Computed values

iodine trifluoride (No. 2) by rev-vdW-DF2 (remark: doubtful: it relaxed to a cell whose proportions differ from the given one's by over 8%) => volume of the unit cell (8 atoms) 135.8 Å³
sodium lanthanum oxide (No. 166) by r²SCAN+rVV10 => unit-cell volume (hexagonal axes) 190.2 Å³, number of formula units Z 3
MgSi₂O₅ (No. 63) by r²SCAN+D3(BJ)-ATM => cell volume (32 atoms) 301.4 Å³
Ce₂Fe₃CoP₄ (No. 21) by HSE06 hybrid DFT => cell volume V (20 atoms) 282.6 Å³
BeCdZn2O4 (R3m) by SevenNet-0 (machine-learned potential) => unit cell volume (hexagonal axes) 287.7 Å³, number of formula units Z 3, volume per atom 11.99 Å³
Cu2AlBiO6 (R3) by r2SCAN meta-GGA => unit cell volume (hexagonal axes) 320.5 Å³, number of atoms in the cell 30, volume per atom 10.68 Å³
HfTa₂C₃ (No. 139) by r2SCAN meta-GGA => cell volume V (12 atoms) 138.1 Å³
Sc2AuSi (Amm2) by r2SCAN meta-GGA => cell volume (Z = 2) 156.6 Å³, volume per atom 19.58 Å³